Computed values

Within GGA-PBEsol, tetragonal ordered Hg0.2Mg0.8S in I-4 (+4.5% [110] uniaxial strain, lateral dimensions fixed) is found to have a hole mass (harmonic mean over directions) of 0.673 m_e, an energy relative to the unstrained cell of 11.33 meV/atom and a uniaxial stress, positive in tension of 3.504 GPa.

Within HLE17, MgPbSe2 in P-3m1 is found to have a hole mass (harmonic mean over directions) of 0.370 m_e.

rhombohedral MgSr2N6C6O6 in R-3 was studied in GGA-PBEsol, where its hole mass (harmonic mean over directions) equals 2.805 m_e, its shear modulus (Hill average) equals 37.19 GPa, its Young's modulus (Hill average) equals 94.84 GPa, its elastic constant C11 equals 208.2 GPa and its elastic constant C12 equals 46.64 GPa.

Within GGA-PBEsol, tetragonal AlB4N5 in I-4m2 (remark: doubtful) is found to have a hole mass (harmonic mean over directions) of 0.943 m_e.

Within r²SCAN, tetragonal Ga2CuPSe2 in I-4m2 is found to have a hole mass (harmonic mean over directions) of 0.246 m_e.

Within rMGGAC, trigonal SrGeSO6 in P312 (remark: doubtful) is found to have a hole mass (harmonic mean over directions) of 5.226 m_e.

tetragonal AlCs2Cl5 in I4mm was studied in r²SCAN (remark: doubtful), where its hole mass (harmonic mean over directions) equals 3.116 m_e.

Within SOGGA, tetragonal CdCs2Cl2Br2 in I4/mmm (remark: doubtful) is found to have a hole mass (harmonic mean over directions) of 2.508 m_e.

Within MS-PBEl, TiSn2S3Se3 in R3 (remark: doubtful: the gap is so narrow that the bands may be inverted) is found to have a hole mass (harmonic mean over directions) of 0.377 m_e.

Within AM05, rhombohedral Bi3Sb3WO12 in R3 is found to have a hole mass (harmonic mean over directions) of 1.143 m_e and an energy of mixing from Bi6WO12 and Sb6WO12 in the R-3 structure of 11.46 meV/atom.

A 2D form of monoclinic In8Te2Se3S3 in Cm (1L nanosheet) was studied in r2SCAN+D3(BJ)-ATM, where its hole mass (harmonic mean over directions) equals 0.277 m_e.

monoclinic Hg4At3Br5 in Cm was studied in TASK, where its hole mass (harmonic mean over directions) equals 0.852 m_e.

Within mTASK, cubic AlIrRuHf in F-43m (remark: doubtful: the gap is so narrow that the bands may be inverted) is found to have a hole mass (harmonic mean over directions) of 0.089 m_e.

Within GGA-PBEsol, monoclinic RhGaLi2O4 in P2/m is found to have a hole mass (harmonic mean over directions) of 1.880 m_e, a shear modulus (Hill average) of 67.76 GPa, a Young's modulus (Hill average) of 173.3 GPa, a Poisson's ratio (Hill average) of 0.279 and a longitudinal speed of sound in a polycrystal of 6.217 km/s.

Within LDA+U, hexagonal Mn2CsFrBr6 in P-6m2 (remark: not the ground state; doubtful) is found to have a hole mass (harmonic mean over directions) of 0.828 m_e.

cubic Hg3Sc2Sb4 in P-43m ([110] axis strained uniaxially by +3.6%) was studied in revTPSS (remark: doubtful: the result may have an error that comes from the set-up or the analysis), where its hole mass (harmonic mean over directions) equals 0.118 m_e.